Computed values

When AgIn5Se8 (P-42m) is calculated with r²SCAN with independent particles and HSE06's gap, the difference in optical absorption threshold between polarizations is 0.30 eV, the independent-particle electronic dielectric constant is 7.08, the photovoltaic efficiency limit for an absorber thickness of 500 nm is 27.7 % and the absorption coefficient at 589 nm is 4.82 per μm.
When CuIn2Se3Cl (Cm) is calculated with r²SCAN with independent particles and HSE06's gap, the difference in optical absorption threshold between polarizations is 0.45 eV, the independent-particle electronic dielectric constant is 6.36, the photovoltaic efficiency limit for an absorber thickness of 500 nm is 30.9 % and the absorption coefficient at 589 nm is 4.10 per μm.
We ran r²SCAN+rVV10 with independent particles and HSE06's gap on Tl2MgSnTe4 (I-42m, tetragonal) and found that its difference in optical absorption threshold between polarizations is 0.31 eV, its independent-particle electronic dielectric constant is 10.65, its photovoltaic efficiency limit for an absorber thickness of 500 nm is 14.8 % and its absorption coefficient at 589 nm is 12.73 per μm.